{"compound": "Hf3TaZn2", "space_group": "P4/mmm", "method": "r2SCAN", "occupation n_5d per Hf atom": 3.3, "Hf 5d-band center vs. EF (occupied states) [eV]": -1.88, "occupation n_5d per Ta atom": 4.0, "Ta 5d-band center vs. EF (occupied states) [eV]": -1.70, "occupation n_3d per Zn atom": 9.9, "Zn 3d-band center vs. EF (occupied states) [eV]": -7.33}
{"compound": "PdAu2Bi2Sb2", "space_group": "C2/m", "method": "r2SCAN+rVV10", "occupation n_4d per Pd atom": 9.3, "Pd 4d-band center vs. EF (occupied states) [eV]": -3.51, "occupation n_5d per Au atom": 9.6, "Au 5d-band center vs. EF (occupied states) [eV]": -4.85, "occupation n_6s per Bi atom": 1.9, "Bi 6s-band center vs. EF (occupied states) [eV]": -11.04}
{"compound": "AgCd2GaSe4", "space_group": "Pm", "method": "r2SCAN+rVV10", "occupation n_4p per Ga atom": 1.7, "occupation n_4p per Se atom": 4.9, "Se 4p-band center vs. EF (occupied states) [eV]": -3.44}
{"compound": "Tl2ZnSnBr6", "space_group": "R-3", "method": "r2SCAN+rVV10", "occupation n_6s per Tl atom": 2.0, "band center ε_6s − E_VBM of occupied Tl states [eV]": -4.13, "occupation n_6p per Tl atom": 0.8, "occupation n_3d per Zn atom": 10, "band center ε_3d − E_VBM of occupied Zn states [eV]": -6.60, "occupation n_5s per Sn atom": 1.9}
{"compound": "SrGaOsO5", "space_group": "C2/c", "method": "r2SCAN", "occupation n_2p per O atom": 5.0, "band center ε_2p − E_VBM of occupied O states [eV]": -3.69}
{"compound": "C6H8N4O4", "space_group": "Cc", "method": "r2SCAN+rVV10", "occupation n_2p per C atom": 2.5, "band center ε_2p − E_VBM of occupied C states [eV]": -5.36, "occupation n_1s per H atom": 0.6, "band center ε_1s − E_VBM of occupied H states [eV]": -6.78, "occupation n_2p per O atom": 4.5, "band center ε_2p − E_VBM of occupied O states [eV]": -2.99}
{"compound": "Y6Ru5In", "space_group": "Cmmm", "method": "r2SCAN", "occupation n_4d per Y atom": 2.0, "Y 4d-band center vs. EF (occupied states) [eV]": -1.86, "occupation n_4d per Ru atom": 7.5, "Ru 4d-band center vs. EF (occupied states) [eV]": -1.52, "occupation n_5s per In atom": 1.1, "In 5s-band center vs. EF (occupied states) [eV]": -6.06}
{"compound": "TaCuZn2", "space_group": "P4mm", "method": "r2SCAN", "occupation n_5d per Ta atom": 4.4, "Ta 5d-band center vs. EF (occupied states) [eV]": -2.14, "occupation n_3d per Cu atom": 9.7, "Cu 3d-band center vs. EF (occupied states) [eV]": -3.42, "occupation n_3d per Zn atom": 10, "Zn 3d-band center vs. EF (occupied states) [eV]": -7.66}
{"compound": "Sr4Cu2Fe3O8Se2", "space_group": "I4/mmm", "method": "r2SCAN", "occupation n_3d per Cu atom": 9.7, "Cu 3d-band center vs. EF (occupied states) [eV]": -2.21, "occupation n_3d per Fe atom": 5.8, "Fe 3d-band center vs. EF (occupied states) [eV]": -4.11, "occupation n_2p per O atom": 5.2, "O 2p-band center vs. EF (occupied states) [eV]": -3.04}
{"compound": "Sc4SbN3", "space_group": "P63/mmc", "method": "r2SCAN", "occupation n_2p per N atom": 4.2, "N 2p-band center vs. EF (occupied states) [eV]": -4.21}
{"compound": "Lu2Ni17", "space_group": "P63/mmc", "method": "r2SCAN", "occupation n_5d per Lu atom": 2.3, "Lu 5d-band center vs. EF (occupied states) [eV]": -3.05, "occupation n_4f per Lu atom": 14, "Lu 4f-band center vs. EF (occupied states) [eV]": -4.55, "occupation n_3d per Ni atom": 8.8, "Ni 3d-band center vs. EF (occupied states) [eV]": -2.21}
{"compound": "K3Ge(OH)S3·H2O", "space_group": "P-1", "method": "r2SCAN", "occupation n_2p per O atom": 5.0, "band center ε_2p − E_VBM of occupied O states [eV]": -4.42, "occupation n_1s per H atom": 0.4, "band center ε_1s − E_VBM of occupied H states [eV]": -7.21, "occupation n_3p per S atom": 4.9, "band center ε_3p − E_VBM of occupied S states [eV]": -1.03}
{"compound": "C36H30Ge2O2", "space_group": "P-1", "method": "r2SCAN+rVV10", "occupation n_4s per Ge atom": 0.9, "band center ε_4s − E_VBM of occupied Ge states [eV]": -8.64, "occupation n_4p per Ge atom": 1.6, "band center ε_4p − E_VBM of occupied Ge states [eV]": -3.57, "occupation n_1s per H atom": 0.7, "band center ε_1s − E_VBM of occupied H states [eV]": -5.63}
{"compound": "Ag3TeS3Br", "space_group": "R3m", "method": "r2SCAN+rVV10", "occupation n_4d per Ag atom": 9.8, "band center ε_4d − E_VBM of occupied Ag states [eV]": -3.15, "occupation n_5s per Te atom": 1.8, "band center ε_5s − E_VBM of occupied Te states [eV]": -12.20, "occupation n_5p per Te atom": 3.2, "occupation n_3p per S atom": 4.7}
{"compound": "SrSb2Se4", "space_group": "Cmcm", "method": "r2SCAN+rVV10", "occupation n_5s per Sb atom": 1.9, "band center ε_5s − E_VBM of occupied Sb states [eV]": -8.58, "occupation n_5p per Sb atom": 2.4, "occupation n_4p per Se atom": 4.8, "band center ε_4p − E_VBM of occupied Se states [eV]": -2.67}
{"compound": "HfTiPd2Cu2In2", "space_group": "P-4m2", "method": "r2SCAN", "occupation n_3d per Cu atom": 9.7, "Cu 3d-band center vs. EF (occupied states) [eV]": -3.30, "occupation n_5s per In atom": 1.1, "In 5s-band center vs. EF (occupied states) [eV]": -6.62, "occupation n_5p per In atom": 2.7, "In 5p-band center vs. EF (occupied states) [eV]": -3.17}